{"compound": "La2GeO4(CO3)", "space_group": "#2", "method": "r2SCAN", "strongest Raman line [cm-1]": 304, "strongest Raman line percent of area": 8, "strongest Raman line efficiency [×10⁻⁹ per cm per sr]": 40, "total Raman efficiency [×10⁻⁹ per cm per sr]": 480, "mean electronic permittivity": 3.57}
{"compound": "NO3Br", "space_group": "P212121", "method": "r²SCAN+rVV10 and r²SCAN", "strongest Raman line [cm-1]": 207, "strongest Raman line percent of area": 35, "strongest Raman line efficiency [×10⁻⁹ per cm per sr]": 2800, "total Raman efficiency [×10⁻⁹ per cm per sr]": 8100, "mean electronic permittivity": 3.52}
{"compound": "NbOF3", "space_group": "#19", "method": "r2SCAN", "strongest Raman line [cm-1]": 722, "strongest Raman line percent of area": 36, "strongest Raman line efficiency [×10⁻⁹ per cm per sr]": 580, "total Raman efficiency [×10⁻⁹ per cm per sr]": 1600, "mean electronic permittivity": 3.09}
{"compound": "HfTi3O8", "space_group": "#2", "method": "r2SCAN", "strongest Raman line [cm-1]": 169, "strongest Raman line percent of area": 14, "strongest Raman line efficiency [×10⁻⁹ per cm per sr]": 620, "total Raman efficiency [×10⁻⁹ per cm per sr]": 4300, "mean electronic permittivity": 6.22}
{"compound": "CdZn7Se8", "space_group": "#216", "method": "r2SCAN", "strongest Raman line [cm-1]": 172, "strongest Raman line percent of area": 29, "strongest Raman line efficiency [×10⁻⁹ per cm per sr]": 27, "total Raman efficiency [×10⁻⁹ per cm per sr]": 93, "mean electronic permittivity": 6.45}
{"compound": "CsSi(P2O7)F", "space_group": "#4", "method": "r2SCAN", "strongest Raman line [cm-1]": 500, "strongest Raman line percent of area": 7, "strongest Raman line efficiency [×10⁻⁹ per cm per sr]": 8.3, "total Raman efficiency [×10⁻⁹ per cm per sr]": 110, "mean electronic permittivity": 2.35}
{"compound": "KCu2VS4", "space_group": "#40", "method": "r2SCAN", "strongest Raman line [cm-1]": 400, "strongest Raman line percent of area": 34, "strongest Raman line efficiency [×10⁻⁹ per cm per sr]": 2200, "total Raman efficiency [×10⁻⁹ per cm per sr]": 6400, "mean electronic permittivity": 5.59}
{"compound": "thortveitite-type In2Si2O7", "method": "r2SCAN", "strongest Raman line [cm-1]": 177, "strongest Raman line percent of area": 22, "strongest Raman line efficiency [×10⁻⁹ per cm per sr]": 15, "total Raman efficiency [×10⁻⁹ per cm per sr]": 70, "mean electronic permittivity": 3.23}
{"compound": "Na2CdGe2S6", "space_group": "Cc", "method": "r2SCAN", "strongest Raman line [cm-1]": 325, "strongest Raman line percent of area": 25, "strongest Raman line efficiency [×10⁻⁹ per cm per sr]": 470, "total Raman efficiency [×10⁻⁹ per cm per sr]": 1900, "mean electronic permittivity": 4.38}
{"compound": "RhSF", "space_group": "#156", "method": "r²SCAN+rVV10 and r²SCAN", "strongest Raman line [cm-1]": 330, "strongest Raman line percent of area": 52, "strongest Raman line efficiency [×10⁻⁹ per cm per sr]": 3800, "total Raman efficiency [×10⁻⁹ per cm per sr]": 7200, "mean electronic permittivity": 8.77}
{"compound": "TeSe3O", "space_group": "#1", "method": "r²SCAN+rVV10 and r²SCAN", "strongest Raman line [cm-1]": 167, "strongest Raman line percent of area": 18, "strongest Raman line efficiency [×10⁻⁹ per cm per sr]": 15000, "total Raman efficiency [×10⁻⁹ per cm per sr]": 84000, "mean electronic permittivity": 8.71}
{"compound": "β-SnF2", "method": "r2SCAN", "strongest Raman line [cm-1]": 371, "strongest Raman line percent of area": 28, "strongest Raman line efficiency [×10⁻⁹ per cm per sr]": 94, "total Raman efficiency [×10⁻⁹ per cm per sr]": 330, "mean electronic permittivity": 3.24}